Computed values

TPSS gives Eu2STe (P4/mmm) (remark: another spin order may be lower) a total magnetic moment of 13.97 μB per formula unit.

r²SCAN gives Y4Ge5Si2 (C222_1) a net magnetic moment of 0.00 μB per formula unit.

GGA-PBEsol predicts that Sn7CuCo12MnZr7 (F-43m) (remark: the magnetic order is undecided) has a magnetic moment of 4.01 μB/formula unit.

r²SCAN gives CdMg3Sm2 (P-3m1) (remark: 4f moments left out) a magnetic moment of 0.00 μB per formula unit.